We ran DFT-PBEsol on cubic Ta6GaSb (Pm-3, no. 200) and found that its unit cell volume is 140.0 Å³ and its number of formula units Z is 1.
When tetragonal CdGeP2 (P-4m2, no. 115) is calculated with optB86b-vdW, the unit cell volume is 91.78 Å³ and the number of atoms in the cell is 4.
When beta-Ge3N4 (P63/m) is calculated with BLYP, the unit cell volume (14 atoms) is 183.1 Å³ and the volume per atom is 13.08 Å³.
When orthorhombic TaCuGa (Cmcm, no. 63) is calculated with DFT-r2SCAN, the unit cell volume (Z = 8) is 340.3 Å³ and the volume per atom is 14.18 Å³.
We ran DFT-PBEsol on cubic EuCl2 (Fm-3m, no. 225) and found that its unit cell volume is 317.5 Å³, its number of atoms in the cell is 12 and its volume per atom is 26.46 Å³.
We ran DFT-PBE on rhombohedral LiTaN2 (R-3m, no. 166) and found that its unit cell volume (hexagonal axes) is 151.2 Å³ and its number of formula units Z is 3.
When trigonal RbTlZn2P2 (P-3m1, no. 164) is calculated with DFT-PBEsol, the unit cell volume is 144.3 Å³, the number of formula units Z is 1 and the volume per atom is 24.06 Å³.
When trigonal CaGa2O2Se2 (P-3m1, no. 164) is calculated with r2SCAN+rVV10, the unit cell volume is 135.5 Å³, the number of atoms in the cell is 7 and the volume per atom is 19.36 Å³.
We ran DFT (LDA) on LiAuSb (F-43m) and found that its unit cell volume is 245.5 Å³ and its number of formula units Z is 4.
We ran DFT-r2SCAN on L21 Ni2TaAl and found that its unit cell volume is 209.1 Å³, its number of formula units Z is 4 and its volume per atom is 13.07 Å³.
We ran MACE-MPA-0 (machine-learned potential) on rhombohedral MgLa2TiO6 (R-3, no. 148) and found that its unit cell volume (hexagonal axes) is 372.2 Å³ and its number of formula units Z is 3.
We ran SCAN+rVV10 on Pd2Pt2Al (I4/mmm) and found that its unit cell volume (10 atoms) is 142.7 Å³.
We ran DFT-HSE06 on tetragonal Mg3Zn2Te5 (I-4m2, no. 119) and found that its unit cell volume is 636.5 Å³ and its number of formula units Z is 2.
We ran DFT-r2SCAN on rhombohedral B2AsSb (R3m, no. 160) and found that its unit cell volume (hexagonal axes, 24 atoms) is 381.5 Å³ and its volume per atom is 15.90 Å³.
When monoclinic SnPbGa2P2As2 (Cm, no. 8) is calculated with PET-MAD-S 1.6 (machine-learned potential), the unit cell volume is 700.3 Å³ and the number of atoms in the cell is 32.
When InMo3Re3Te6Se2 (R3) is calculated with r2SCAN+rVV10, the unit cell volume (hexagonal axes) is 1082 Å³ and the number of atoms in the cell is 45.